First-principles data

Mg₄Ag₂Ga₃ (C2/m) by r2SCAN => energy above the ground-state hull 78 meV/atom, cohesive energy per atom 2.45 eV/atom, DOS at E_F 0.29 per eV per atom, Sommerfeld parameter γ from the bare DOS at E_F 6.21 mJ/(mol K²), mass density 5.28 g/cm3